DFT results

Crystal & Symmetry & System & Theory & Volume [Å³ per atom] \\
\hline
Ag$_{2}$CuIBr$_{2}$ & Cmc2$_{1}$ & - & r²SCAN+rVV10 & 28.4 \\
TiRuRhAl & F-43m & -2.4% biaxial strain in the (110) plane & r²SCAN & 13.4 \\
Ag2GeSTe2 & P3m1 & - & r²SCAN+SOC & 22.8 \\
Au$_{2}$TaSe & R-3m & - & HSE & 20.2 \\